DFT results

Crystal, Symmetry, Method, Remark, Total magnetic moment per formula unit [μB]
Ba8MgMn3O12, "Pm, monoclinic", r2SCAN+U, -, 0.00
Sr2MgAl3, "P63/mmc, hexagonal", r²SCAN, -, 0.00
MnCo6Al5, P-3m1, r²SCAN, the magnetic order is undecided, 0.00
LaCr4Fe5Ge4, "I4/mcm, tetragonal", PBE, another spin order may be lower, 6.03
Ta2VN5, "P-1, triclinic", r²SCAN, -, 0.00
MnUF6, "P21/m, monoclinic", r2SCAN+U, the magnetic order is undecided, 0.00
Li2CoP4O12, "P-1, triclinic", HSE06, -, 0.00
OsAl2, "I4/mmm, tetragonal", r2SCAN-L, -, 0.00